[PBEsol] Nb2MoNi (Fm-3m), on the lattice of Nb2MoRu: electronic density of states near the Fermi level (within about 0.2 eV) = 1.201 states/eV per atom, avg. Fermi velocity vF = 3.202 10⁵ m/s, modulus of rigidity (Hill average) = 56.07 GPa, Young's modulus (Voigt–Reuss–Hill average) = 153.0 GPa, elastic stiffness constant C11 = 239.8 GPa, elastic stiffness constant C12 = 161.5 GPa